| crystal | space group | theory | result |
|---|---|---|---|
| lithium scandium niobium nitride (LiSc2NbN4) | Fmm2 | DFT-r2SCAN | electron effective mass along the a axis 0.40 m₀; electron effective mass along c 0.42 m₀; m_e*[010] 6.4 m₀ |
| Nd-Ni-Ga compound NdNiGa2 | Cmmm | DFT-r2SCAN | hyperbolic window width 0.00 eV; average interband contribution to Im(ε) in the 800–2500 nm range 26 |
| Sr-Ca-Mg compound Sr2CaMg9 | R-3m | DFT-r2SCAN | heat of formation -0.06 eV atom⁻¹ |
| BrCs4FS | P21/m | DFT-HSE06 | computed E_g^dir 2.74 eV; computed band-gap energy (incl. SOC) 2.72 eV |